| Formula | Symmetry | Case | Method | Remark | Result | experimental value |
|---|---|---|---|---|---|---|
| ZrPd2O6 | P-31m | -0.5% uniaxial strain along [1-100] | PBEsol | doubtful | total (electronic + ionic) dielectric constant 23.0 | - |
| (110)-oriented cubic MoNbW2 surface | F-43m | 4.5 Å thin film | r²SCAN | - | specific surface energy 3.05 J m-2 | - |
| MnAu4Zn | C2/m | - | r²SCAN | - | mean atomic volume 16.6 Å³ per atom | - |
| monoclinic Fe2Ir3 | C2/m | parallel (FM) spin order | r²SCAN | - | net magnetization 1.28 μB per atom | - |
| triclinic ordered CuIn0.5Al0.5S1.5Te0.25Se0.25 | P1 | at 0.5 GPa | HSE06 | - | maximum first-shell bond length around sulfur 2.500 angstrom; volumetric strain -0.397 % | - |
| Ca3N2 | Ia-3 | - | G0W0 from r2SCAN | - | minimum direct G0W0 band gap (r2SCAN starting point) 2.24 eV; Eg,dir − Eg (G0W0 on r2SCAN) 0.05 eV | band gap = 1.55 eV (α, anti-bixbyite) |
| orthorhombic Al2GeN4Zn | Pmn21 | wavelength: 193, thickness: 2000, diameter: 80, bias: 5, gap: HSE06, bands: semilocal | a photodiode's simulation (drift-diffusion, with HSE06's gap and AMSET on r2SCAN's bands) | - | photodiode 3 dB bandwidth 13.76 GHz; QE at 193 nm 100 %; bandwidth × quantum efficiency 13.76 GHz; photocurrent density at saturation 1393.1 A/cm² | - |
| cubic AuBa2IrZn6 | Fm-3m | - | r²SCAN | - | DOS at EF 0.33 per eV per atom | - |
| trigonal Ir2RuSc3 | P-3m1 | - | r²SCAN | - | ρ × λ (worst axis) 11.8 ×10⁻¹⁶ Ω m² | - |
| trigonal BiO6OsRb | P312 | - | r²SCAN | - | ΔE(VB1–VB2) 1.05 eV | - |
| (100)-oriented monoclinic Cl6LiRb2V surface | C2/m | Rb termination above Cl, from the bulk band edges | r2SCAN+U | - | surface electron affinity 4.31 eV | - |
| orthorhombic ordered Mg0.25Cd0.75Te | Amm2 | vacant magnesium site | r2SCAN+rVV10 with HSE06 band edges | further charges may be stable | emission FWHM at 300 K for electron capture in charge state -1 0.36 eV | - |